First-principles data

When the (110) surface of Ba5Ir2O10 (C2221) (ending in half a plane of Ba4O2 over O) is calculated with DFT-r2SCAN, the outward relaxation of surface O atoms relative to the slab center is -0.19 angstrom. We ran DFT-r2SCAN on Ca8Mg2Ni (C2/m, no. 12) and found that its B0 is 23 GPa. We ran r2SCAN+rVV10 on CuInSe2 (I-42m) (at 300 K) and found that its median mean free path Λ of thermal energy carriers is 19 nm, its thermal-conductivity-weighted median phonon group velocity is 1.5 km s⁻¹ and its median phonon scattering time for heat-carrying modes is 13 ps. When RhZnIn2 (P6_3/mmc, no. 194) is calculated with DFT-r2SCAN, the real part of the relative permittivity at 633 nm is 7.2 and the imaginary part of the dielectric constant at a wavelength of 633 nm is 18. We ran DFT-r2SCAN on Ag3F5 (C2/m, no. 12) and found that its volume is 15 A^3/atom. When amorphous Ga78Al15In7 oxide is calculated with r2SCAN with HSE06's shift (remark: a learned potential made the glass), the refractive index at 633 nm is 1.864. When YAlCO (P6_3mc, no. 186) is calculated with r2SCAN with independent particles and HSE06's gap, at long wavelengths, the independent-particle birefringence Δn in the long-wavelength limit is 0.212 and the index of refraction n(λ → ∞) at the independent-particle level is 2.50. We ran DFT-r2SCAN on La6IrAg5 (Cmmm, no. 65) and found that its spectral position of the reflectivity minimum is 670 nm and its reflectance at the dip is 46 %.